| crystal | symmetry | method | result |
|---|---|---|---|
| RbBa₂BiO₅ | Immm | r2SCAN | avg. Bader vol. (Rb) 27.0 Å³; avg. Bader vol. (Ba) 25.1 Å³; avg. Bader vol. (Bi) 12.7 Å³; avg. Bader vol. (O) 16.4 Å³ |
| HgIn₃F₃ | P2₁/m | r2SCAN+rVV10 | avg. Bader vol. (Hg) 34.6 Å³; avg. Bader vol. (In) 24.0 Å³; avg. Bader vol. (F) 12.9 Å³ |
| Zr₄Ru₇P₆ | Im3̄m | r2SCAN | avg. Bader vol. (Zr) 12.4 Å³; avg. Bader vol. (Ru) 15.3 Å³; avg. Bader vol. (P) 15.6 Å³ |
| HgCd₂Te₂Se | Cmc2₁ | r2SCAN+rVV10 | avg. Bader vol. (Hg) 28.7 Å³; avg. Bader vol. (Cd) 23.8 Å³; avg. Bader vol. (Te) 42.8 Å³; avg. Bader vol. (Se) 33.3 Å³ |
| C₂H₁₂N₂O₁₆S₃U₂ | P1 | r2SCAN+rVV10 | avg. Bader vol. (N) 13.1 Å³; avg. Bader vol. (H) 4.4 Å³; avg. Bader vol. (U) 14.6 Å³; avg. Bader vol. (C) 10.0 Å³; avg. Bader vol. (S) 3.5 Å³; avg. Bader vol. (O) 15.8 Å³ |
| Ni7As2Te | I4/mmm | r2SCAN | avg. Bader vol. (Ni) 11.6 Å³; avg. Bader vol. (As) 15.2 Å³; avg. Bader vol. (Te) 18.5 Å³ |
| ScHfAu₂Ga₂ | P6̄m2 | r2SCAN | avg. Bader vol. (Sc) 11.4 Å³; avg. Bader vol. (Hf) 14.5 Å³; avg. Bader vol. (Au) 24.8 Å³; avg. Bader vol. (Ga) 17.0 Å³ |
| C13H14N4S | Pc | r2SCAN+rVV10 | avg. Bader vol. (C) 9.9 Å³; avg. Bader vol. (H) 5.9 Å³; avg. Bader vol. (N) 15.1 Å³; avg. Bader vol. (S) 29.6 Å³ |
| In₅Bi₃ | I4/mcm | r2SCAN+rVV10 | avg. Bader vol. (In) 25.3 Å³; avg. Bader vol. (Bi) 33.0 Å³ |
| CsHgInBr₄ | C2/m | r2SCAN+rVV10 | avg. Bader vol. (Cs) 40.0 Å³; avg. Bader vol. (Hg) 44.3 Å³; avg. Bader vol. (In) 19.1 Å³; avg. Bader vol. (Br) 40.5 Å³ |
| MnFe₃Ni₆ | P2₁/m | r2SCAN | avg. Bader vol. (Mn) 10.4 Å³; avg. Bader vol. (Fe) 10.6 Å³; avg. Bader vol. (Ni) 11.7 Å³ |
| KLi₃GeO₄ | P1̄ | r2SCAN | avg. Bader vol. (K) 16.8 Å³; avg. Bader vol. (Li) 3.1 Å³; avg. Bader vol. (Ge) 7.9 Å³; avg. Bader vol. (O) 17.1 Å³ |